First-principles data

## TiVC [R-3m]
r²SCAN results
magnetization M: 0.00 μ_B/atom

## VIr2 intermetallic [I4_1/amd]
optB88-vdW results
magnetization M: 0.08 μ_B/atom

## ZrI2Br [C2/m]
r2SCAN+D4 results
magnetization M: 0.00 μ_B/atom

## Eu2Mo3O10(SeO3)2·H2O [P2_1/m]
r²SCAN results
magnetization M: 0.46 μ_B/atom

## potassium thallium plutonium bromide (KTlPuBr6) [P-31c]
r2SCAN+rVV10 results
magnetization M: 0.44 μ_B/atom

## vanadium platinum carbide (V2PtC) [P6_3/mmc]
r²SCAN results
magnetization M: 0.00 μ_B/atom

## lanthanum zinc arsenide (LaZn3As3) [Pnma]
HSEsol results
magnetization M: 0.00 μ_B/atom

## Pd2VO6 [P42/mnm]
r²SCAN results
magnetization M: 0.00 μ_B/atom

## gold molybdenum telluride (Au4MoTe4) [P2_1]
r2SCAN+rVV10 results
magnetization M: 0.00 μ_B/atom

## lithium manganese oxide (Li6Mn15O32) [P-1]
r2SCAN+U results
remark: the magnetic order is undecided
magnetization M: 0.34 μ_B/atom

## copper cadmium aluminum telluride (CuCdAlTe3) [I-42d]
r²SCAN results
magnetization M: 0.00 μ_B/atom

## VRuFeIn intermetallic [F-43m], using the TaRuFeIn cell parameters
LDA results
magnetization M: 0.00 μ_B/atom

## manganese iron indium oxide (Mn6FeInO2) [Fm-3m]
PBEsol results
magnetization M: 2.03 μ_B/atom

## magnesium titanium oxide (MgTi2O4) [P1]
r2SCAN+U results
magnetization M: 0.14 μ_B/atom

## gadolinium ruthenium silicide (GdRuSi) [P4/nmm]
PBEsol results
magnetization M: 2.46 μ_B/atom
lab value: saturation moment per atom 2.3 μB (CeFeSi type, 4 K, approximate, field-oriented free powder, magnetometry)

## CoPt12Ni3 intermetallic [P4/mmm]
SOGGA results
magnetization M: 0.36 μ_B/atom